Calculated properties

Li<sub>2</sub>PdPt in Pnma, No. 62 by r2SCAN+rVV10 => mass density 9.73 g/cm³, energy above the convex hull of competing phases 0 meV atom⁻¹, DOS(E<sub>F</sub>) 0.30 per eV per atom
CaMg<sub>2</sub>Sb<sub>2</sub> in P-3m1, No. 164, -1.5% biaxial strain in (0001), no Poisson relaxation by WC => reciprocal of the direction-averaged inverse hole effective mass 0.221 mₑ